Simulation summary

Formula; Symmetry; Case; Theory; Remark; Result
AgCuS; Pnma; Cl on S's site, in the growth that favours it most; r2SCAN with HSE06 band edges; -; formation energy with the Fermi level at midgap 1.31 eV
As3NSe4Y8; No. 166; -; DFT (r2SCAN); -; electronic DOS at the Fermi energy 0.34 per eV per atom
Al5IrLaPt; No. 44; -; DFT (r2SCAN); -; incompressibility 103 GPa
IrO9V3; No. 15; antisite vanadium on the Ir sublattice, in the growth limit that most favours this defect; r2SCAN with HSE06 band edges; further charges may be stable; "defect formation energy at the valence band maximum (q = +2) -0.72 eV; defect formation energy at the valence band maximum (q = +1) -0.66 eV; defect formation energy at the valence band maximum (q = 0) 0.03 eV"
Ru5W; No. 189; -; DFT (r2SCAN); -; "stiffness matrix element C11 586 GPa; stiffness matrix element C12 214 GPa; stiffness matrix element C13 188 GPa; stiffness matrix element C33 674 GPa; stiffness matrix element C44 191 GPa"
AgF6KPt; No. 149; biaxially strained by +1% in the (0001) plane; PET-OMat-S (machine-learned potential); -; "energy relative to the unstrained structure 0.543 meV atom⁻¹; mean in-plane stress σ∥ (positive = tensile) 0.471 GPa"
MnPt3Cu; Cmcm; (001) surface, 5.8 Å film; hybrid DFT (HSE06); not the ground state; computed energy band gap 0.00 eV
Na2PbSn4Zn; No. 1; -; hybrid DFT (HSE06); -; computed energy band gap 0.00 eV
Al4Nb3Ti2; No. 12; -; DFT (r2SCAN); -; "L* (CIELAB colour) 78; CIE 1976 a* coordinate 2; b* value 1; chroma C* 2"
Ag2Ga2Sn; No. 127; -; DFT (r2SCAN); -; "real permittivity ε′ at 633 nm -35; imaginary part of the dielectric function at 633 nm 17"
Be2Nb3; No. 127; -; DFT (r2SCAN); -; electronic DOS at the Fermi energy 0.85 per eV per atom
ordered ZnS0.75Te0.25; No. 160; under 4 GPa; DFT (PBEsol); -; atomic volume 20.2 Å^3/atom